## TiCuB [Cmcm]
r2SCAN meta-GGA results
E above hull: 0.0 meV atom⁻¹
crystal binding energy relative to isolated atoms: 5.56 eV atom⁻¹
density of states at the Fermi energy: 0.33 per eV per atom
Sommerfeld parameter γ from the bare DOS at E_F: 2.37 mJ/(mol K²)
density ρ: 6.27 g/cm3